First-principles data

1. amorphous W76Mo24: r2SCAN (remark: a learned potential made the glass; some cells are partly ordered) DOS at the Fermi level 0.71 per eV per atom, bare Sommerfeld coefficient 2.0 ×10⁻⁴ k_B/K per atom